DFT results

At the r²SCAN level, MgCoAlB<sub>6</sub> (space group Pmma) shows a ρ of 3.85 g/cm3, an E<sub>coh</sub> per atom of 5.44 eV atom⁻¹ and a DOS at E<sub>F</sub> of 0.115 per eV per atom. According to r²SCAN+rVV10, amorphous Al50Si50 oxynitride with 48% N (remark: a learned potential made the glass) has a mass density of 2.967 g/cm3, a modulus of elasticity of 180 GPa, an avg. CN of cations of 4.18, a bond length (mean) of 1.778 Å and a ΔE<sub>form</sub> of -2.11 eV atom⁻¹. According to r²SCAN+rVV10, BiCu<sub>3</sub>O<sub>4</sub> (space group P2/m) has a ρ of 7.18 g/cm3, a signed distance to the hull of all other phases (positive above) of 120 meV/atom and an E<sub>coh</sub> per atom of 4.11 eV atom⁻¹. According to r²SCAN, ZnTiNb<sub>2</sub>O<sub>8</sub> (space group C2/c) has a ρ of 5.35 g/cm3, a signed distance to the hull of all other phases (positive above) of 5 meV/atom and an E<sub>coh</sub> per atom of 6.29 eV atom⁻¹. At the r²SCAN level, ZnPb<sub>3</sub>S<sub>3</sub>Se (space group R3m) shows a ρ of 7.327 g/cm3, an average nearest-neighbour interatomic distance of 2.862 Å, a cell length a of 4.078 Å, a c lattice constant of 40.69 Å and an average of the 6 shortest interatomic distances from the Zn site of 2.681 Å. At the r²SCAN level, Pu<sub>3</sub>Si<sub>2</sub> (space group P2<sub>1</sub>/c) shows a ρ of 11.1 g/cm3. Measurements on Pu3Si2 (tetragonal, P4/mbm) find a density of 11.33 g/cm³. According to r²SCAN+U, CaLa<sub>7</sub>Mn<sub>8</sub>O<sub>24</sub> (space group Pm-3m) has a ρ of 6.48 g/cm3. According to r²SCAN, amorphous Co86Zr8B6 (remark: a learned potential made the glass) has a mass density of 8.471 g/cm3 and a ΔE<sub>form</sub> of 0.031 eV atom⁻¹.